{"formula": "HoRuSi2", "sg": "P21/m", "xc": "r2SCAN meta-GGA", "remark": "4f moments left out", "total magnetic moment [μB per formula unit]": 0.00}
{"formula": "MgZn(SeCN)4", "sg": "P-1", "xc": "r2SCAN meta-GGA", "total magnetic moment per formula unit [μB]": 0.00}
{"formula": "Ba3TeF4", "sg": "P4/mmm", "xc": "r2SCAN+rVV10", "total spin moment [μB/formula unit]": 0.00}
{"formula": "LiCa2CuSb4", "sg": "P-4m2", "xc": "DFT (PBEsol)", "total spin moment per formula unit [μB]": 0.00}
{"formula": "Zr2GaN", "sg": "P63/mmc", "xc": "HSE06 hybrid DFT", "total magnetic moment per formula unit [μB]": 0.00}
{"formula": "ScNb2O6", "sg": "P21/c", "xc": "r2SCAN meta-GGA", "net magnetic moment [μB/formula unit]": 0.00}
{"formula": "Li2MgCrF6", "sg": "P1", "xc": "r2SCAN+U", "net moment [μB/formula unit]": 4.0}
{"formula": "Nb13N16", "sg": "Pm-3n", "xc": "r2SCAN meta-GGA", "net moment [μB/formula unit]": 0.00}
{"formula": "Y4Ga2O", "sg": "P21/m", "xc": "DFT (PBEsol)", "magnetic moment per formula unit [μB]": 0.00}
{"formula": "IrCoCuAl3", "sg": "P4mm", "xc": "DFT-LDA", "net magnetic moment [μB per formula unit]": 0.16}
{"formula": "Na2Ni(CO3)2", "sg": "R-3", "xc": "r2SCAN+U", "total magnetic moment per formula unit [μB]": 0.00}
{"formula": "TiNbO4", "sg": "I-4m2", "xc": "HSEsol", "net moment per formula unit [μB]": 0.92}
{"formula": "CaAgCoF6", "sg": "P-31c", "xc": "PBE+U", "remark": "another spin order may be lower", "magnetic moment [μB/formula unit]": 4.00}
{"formula": "NiSiSb", "sg": "Pbca", "xc": "DFT (PBE)", "M_tot per f.u. [μB]": 0.00}
{"formula": "PdSO4", "sg": "C2/c", "xc": "r2SCAN meta-GGA", "net magnetic moment [μB per formula unit]": 0.00}
{"formula": "EuZn2As2", "sg": "P-3m1", "xc": "DFT (PBE)", "total magnetic moment per formula unit [μB]": 6.98}
{"formula": "Ti2ReCo", "sg": "Fm-3m", "xc": "r2SCAN meta-GGA", "total magnetic moment per formula unit [μB]": 0.00}
{"formula": "Na2LiFe3O6", "sg": "C2/m", "xc": "r2SCAN meta-GGA", "remark": "another spin order may be lower", "total magnetic moment [μB/formula unit]": 15.0}
{"formula": "BaSrNbMoO6", "sg": "I-4", "xc": "r2SCAN+rVV10", "net moment [μB/formula unit]": 0.00}
{"formula": "LiLuGe2O6", "sg": "R3", "xc": "r2SCAN meta-GGA", "magnetic moment [μB per formula unit]": 0.00}
{"formula": "MnFe2Co3", "sg": "P4/mmm", "xc": "r2SCAN meta-GGA", "total spin moment per formula unit [μB]": 14.01}
{"formula": "Sc5MnPd4", "sg": "P4/mmm", "xc": "MS0", "remark": "another spin order may be lower", "net magnetic moment [μB per formula unit]": 3.54}
{"formula": "Ti4Zn3Al", "sg": "Pmmm", "xc": "DFT (PBEsol)", "net magnetic moment [μB per formula unit]": 0.00}
{"formula": "D03 Ti3Nb", "xc": "r2SCAN meta-GGA", "net magnetic moment [μB per formula unit]": 0.00}